DFT results

BiNi3O6 [R-3m] by r2SCAN+U+rVV10 → volume of the unit cell (hexagonal axes, Z = 3) 298.8 Å³
tetragonal ZnNi2Ti3 [P4/mmm] by DFT-r2SCAN → volume of the conventional unit cell (Z = 1) 84.84 Å³, volume per atom 14.14 Å³
triclinic GaC5NH5I3 [P-1] by r2SCAN+rVV10 → volume of the unit cell 553.8 Å³, number of atoms in the cell 30
CsRbK2S2 [P4mm] by r2SCAN+D3(BJ) → volume of the unit cell 202.8 Å³, number of formula units Z 1, volume per atom 33.80 Å³
Cr6O [P-31m] by DFT-PBEsol → unit-cell volume 74.14 Å³, number of formula units Z 1
Ca3Al2P4 [C2/c] by r2SCAN+rVV10 → unit cell volume 792.0 Å³, number of formula units Z 4
Ta6FeP2 [P-62m] by DFT-PBEsol → volume of the conventional unit cell (Z = 1) 138.2 Å³
rhombohedral AgCu2Co3Sb6 [R-3] by r2SCAN+rVV10 → unit cell volume (hexagonal axes, Z = 3) 660.2 Å³, volume per atom 18.34 Å³
orthorhombic Sn2NiPd [Pmn21] by DFT-PBEsol → cell volume 141.8 Å³, number of atoms in the cell 8
monoclinic NbZr4HfN6 [Cm] by BLYP → unit-cell volume 295.8 Å³, number of atoms in the cell 24
Zr6RuO [R-3] by DFT-r2SCAN → unit cell volume (hexagonal axes) 487.0 Å³, number of atoms in the cell 24, volume per atom 20.29 Å³
Sr15HgCo8Nb8O48 [I-4] by r2SCAN+U → conventional cell volume (160 atoms) 1872 Å³
Sc7Ge2Te2 [Imm2] by DFT-r2SCAN → cell volume (22 atoms) 493.5 Å³
ScOCl [Pmmn] by SevenNet-l3i5+D3(BJ) (machine-learned potential) → conventional cell volume 112.3 Å³, number of formula units Z 2
Fe2CoAl8 [C2/m] by DFT-r2SCAN → cell volume 314.4 Å³, number of formula units Z 2, volume per atom 14.29 Å³
tetragonal NaScTe2 [P-421m] by DFT-HSE06 → unit-cell volume 231.5 Å³, number of formula units Z 2
Na2SeO [P31m] by DFT-PBE → conventional cell volume 242.2 Å³, number of atoms in the cell 12
monoclinic Fe2Sr8As2Se7 [C2/m] by r2SCAN+rVV10 → unit cell volume (38 atoms) 1056 Å³, volume per atom 27.80 Å³
chalcopyrite NaPN2 by GAM → cell volume V 175.7 Å³, number of atoms in the cell 16
CaPbTe2 [P4/mmm] by PET-OMAD-S (machine-learned potential) → cell volume 130.0 Å³, number of atoms in the cell 4
orthorhombic SnAl2GaZr2 [Pmma] by DFT-r2SCAN → unit cell volume 234.4 Å³, number of atoms in the cell 12
monoclinic ReMn3O6 [P21/c] by PET-OMat-S (machine-learned potential) (remark: not the ground state) → cell volume V (Z = 2) 229.2 Å³
monoclinic NiCo2FeB4 [Pm] by DFT-r2SCAN → volume of the conventional unit cell 61.99 Å³, number of formula units Z 1, volume per atom 7.749 Å³
tetragonal AlLi2BSe4 [I-4] by DFT-r2SCAN → unit cell volume 329.0 Å³, number of atoms in the cell 16